Task: estimate the PBEsol result for orthorhombic ScPtAuCu (space group Pmmm, #47) (under biaxial strain of +1.5% in the (001) plane).
Answer: average volume per atom 16 A^3/atom

Task: estimate the PBEsol result for orthorhombic LaCaNiCu (space group Amm2, #38).
Answer: average volume per atom 22 A^3/atom

Q: What does r2SCAN give for tetragonal Ti4RhCo3 (space group P4/mmm, #123)?
A: The average volume per atom is 14 A^3/atom.

Q: What does r2SCAN give for trigonal CaGe2 (space group P-3m1, #164)?
A: The average volume per atom is 24 A^3/atom.

Task: estimate the PBEsol result for monoclinic Hg5S3Se2 (space group Cm, #8).
Answer: average volume per atom 27 A^3/atom

Task: estimate the r2SCAN result for monoclinic Ti3TaN2 (space group P21/m, #11).
Answer: average volume per atom 12 A^3/atom

Task: estimate the GAM result for orthorhombic BaSrOTe (space group Pma2, #28) (m/n superlattice, m = 2, n = 2).
Answer: average volume per atom 32 A^3/atom

Task: estimate the r2SCAN result for hexagonal Ru3Rh (space group P63/mmc, #194).
Answer: average volume per atom 14 A^3/atom

Q: What does r2SCAN give for cubic FeIrAl2 (space group Fm-3m, #225)?
A: The average volume per atom is 13 A^3/atom.

Q: What does HSE06 give for orthorhombic Ta3Nb5Au2 (space group Amm2, #38)?
A: The average volume per atom is 18 A^3/atom.

Task: estimate the PBEsol result for rhombohedral Hf2Ti3Mn (space group R-3m, #166).
Answer: average volume per atom 17 A^3/atom

Q: What does MACE-MPA-0 (machine-learned potential) give for monoclinic Pd3Pt3Cu4 (space group P2/c, #13) (m/n superlattice, m = 2, n = 2)?
A: The average volume per atom is 14 A^3/atom.

Q: What does LDA give for cubic VReFe4 (space group F-43m, #216) (under biaxial strain of -1% in the (001) plane)?
A: The average volume per atom is 11 A^3/atom.

Q: What does r2SCAN give for tetragonal RbTl2PaF8 (space group I-4m2, #119)?
A: The average volume per atom is 19 A^3/atom.

Task: estimate the r2SCAN result for orthorhombic CaHfRu6B4 (space group Pmmm, #47).
Answer: average volume per atom 13 A^3/atom

Task: estimate the MS2 result for orthorhombic TaIrSi2 (space group Pmc21, #26).
Answer: average volume per atom 14 A^3/atom

Q: What does MACE-MPA-0 (machine-learned potential) give for tetragonal La4Pt3O8 (space group I4/mmm, #139)?
A: The average volume per atom is 15 A^3/atom.

Q: What does PBEsol give for TaZn7 (space group Fm-3m)?
A: The average volume per atom is 15 A^3/atom.

Q: What does r²SCAN+rVV10 give for rhombohedral K4Sm3BiS8 (space group R-3m, #166)?
A: The average volume per atom is 27 A^3/atom.

Q: What does PET-MAD-S 1.6+D3(BJ) (machine-learned potential) give for trigonal GeC (space group P3m1, #156) (under 6 GPa pressure)?
A: The average volume per atom is 11 A^3/atom.

Q: What does r²SCAN+U give for triclinic Sr2CoTeO6 (space group P-1, #2)?
A: The average volume per atom is 13 A^3/atom.

Task: estimate the r2SCAN result for tetragonal BaLa2PdO5 (space group P4/mbm, #127).
Answer: average volume per atom 16 A^3/atom

Task: estimate the r2SCAN result for tetragonal YMg2Ag2 (space group I4/mmm, #139).
Answer: average volume per atom 22 A^3/atom

Task: estimate the PET-OMAD-S (machine-learned potential) result for Ba2ScSnO6 (space group Fm-3m).
Answer: average volume per atom 14 A^3/atom

Task: estimate the PBEsol result for tetragonal SnTiSe4 (space group P-42c, #112).
Answer: average volume per atom 28 A^3/atom

Task: estimate the r2SCAN result for tetragonal ZrTiAg2Ge4 (space group P4mm, #99).
Answer: average volume per atom 17 A^3/atom

Task: estimate the PET-OMAD-S (machine-learned potential) result for orthorhombic NbW2Pt2Al4 (space group C222, #21) (under 2 GPa pressure).
Answer: average volume per atom 15 A^3/atom

Task: estimate the r2SCAN result for tetragonal V2Rh3In (space group P4/mmm, #123).
Answer: average volume per atom 15 A^3/atom

Task: estimate the r2SCAN result for hexagonal LuCuAl (space group P-62m, #189).
Answer: average volume per atom 18 A^3/atom

Task: estimate the r2SCAN result for cubic Co4Al5Si3 (space group P-43m, #215).
Answer: average volume per atom 14 A^3/atom

Task: estimate the r2SCAN result for trigonal Nb2V2CN3 (space group P3m1, #156).
Answer: average volume per atom 10 A^3/atom

Q: What does r2SCAN give for orthorhombic CaAgO2 (space group Cmmm, #65)?
A: The average volume per atom is 13 A^3/atom.